rhombohedral Lu4Ba3O9 [R3], uniaxial strain ∥ [1-100]: -0.75% | r2SCAN meta-GGA | energy relative to the unstrained structure 0.500 meV per atom | longitudinal stress in uniaxial tension (+) or compression (−) -1.270 GPa
Er3Ga5O12 [Ia-3d] | r2SCAN meta-GGA | per-atom electron population of the occupied O(2p) states 5.0 | O 2p-band center vs. VBM (occupied states) -1.81 eV
trigonal Zn2Co2Ge [P-3m1], uniaxial strain ∥ [11-20]: -2.4% | optPBE-vdW (remark: without LO-TO splitting) | highest-frequency Γ mode without LO–TO splitting 285 cm⁻¹
a-Si74H17N9 (ρ = 2.329 g/cm³) | r2SCAN+rVV10 (remark: a learned potential made the glass) | modulus of elasticity 109 GPa | average bond distance 2.240 Å | formation energy 0.0770 eV per atom | pressure (p) 2.8 GPa
rhombohedral Ir3FeZr2 [R-3m] | r2SCAN meta-GGA | average Bader charge of Zr 1.69 e | average Bader charge of Fe 0.42 e | average Bader charge of Ir -1.27 e
orthorhombic SrBaCs2AsSb [Pmm2] | DFT (PBEsol) | calculated energy band gap 0.9 eV
monoclinic MoTiF6 [C2/m] | r2SCAN+U | log-log slope of magnetic moment versus volume 0.03 | K 37.7 GPa
monoclinic MoSeCl3 [C2/c] | r2SCAN+U+rVV10 | ΘCW -1000 K
tetragonal CuFeZr2 [P4/mmm] | r2SCAN meta-GGA (remark: With all its spins parallel, the crystal lies 6.4 meV per spin above this order in r2SCAN, which is far more than in the model. So its spins don't follow the model, and none of these values can be relied on) | ΘCW 976 K
Ca5Pt3 [I4/mcm], (110) surface, ending in half a plane of Ca over Ca2Pt2 | r2SCAN meta-GGA | work function φ 2.7 eV
tetragonal In2Ba2O5 [I-42m] | r2SCAN shifted to the HSE06 gap | absorption threshold for vertical transitions at α = 1 μm⁻¹ 3.33 eV | calculated blueshift of the absorption onset from the bandgap 0.31 eV | absorption threshold for vertical transitions at α = 10 μm⁻¹ 3.92 eV | coefficient of direct absorption for 589 nm light 0.00 per μm | maximum theoretical PV efficiency for a 0.5-micrometer-thick absorber (direct absorption only) 1.8 %
tetragonal Ga2Rh4FeMn [P4/mmm] | r2SCAN meta-GGA | elastic stiffness C11 360 GPa | elastic stiffness C12 120 GPa | elastic stiffness C13 153 GPa | elastic stiffness C33 320 GPa | elastic stiffness C44 121 GPa | elastic stiffness C66 84.6 GPa
tetragonal Ga2Cu4MgSc [P4/mmm] | r2SCAN meta-GGA | shear modulus 39.0 GPa | modulus of elasticity 105 GPa | Poisson's ratio σ 0.34 | density 6.79 g/cm3 | K 111 GPa | universal elastic anisotropy index 2.1
tetragonal Ag2SrF8 [I-4] | r2SCAN meta-GGA | elastic stiffness C11 51.5 GPa | elastic stiffness C12 33.6 GPa | elastic stiffness C13 23.2 GPa | elastic stiffness C33 42.0 GPa | elastic stiffness C44 7.7 GPa | elastic stiffness C66 15.0 GPa
Tc on amorphous ZrO2 | r2SCAN meta-GGA (remark: a learned potential made the glass) | work function of the separated electrode 4.254 eV | rigid work of separation 2.843 J m-2
monoclinic AlMg12Ca16 [Cm] | r2SCAN meta-GGA | average Bader charge of Ca 1.11 e | average Bader charge of Mg -1.26 e | average Bader charge of Al -2.76 e